At the rev-vdW-DF2 level, ordered PbS0.25Se0.75 (Pmm2) shows a cell volume (8 atoms) of 229.2 Å³ and a volume per atom of 28.66 Å³.